## Bi2S2Se (R3m, no. 160)
strained cells' levels (r2SCAN, without spin-orbit coupling) results
hole deformation potential: 4.4 eV

## Ba3Al2Bi4 (C2/c), temperature: 900, bands: hse06, carriers: holes, doping: 19
strained cells' levels (r2SCAN, without spin-orbit coupling) results
hole deformation potential: 1.7 eV